Simulation summary

Task: estimate the r2SCAN with HSE06 band edges result for Al on Y's site in cubic Y2O3 (Ia-3) (site 8a at 0 0 0) (remark: further charges may be stable).
Answer: full width at half maximum of the emission band at room temperature for electron capture at charge +1 0.73 eV